Within HSE06 + spin-orbit coupling, CsCl-type TlI (Pm3̄m, cubic) is found to have a S (undoped, 900 K) of -224 uV/K.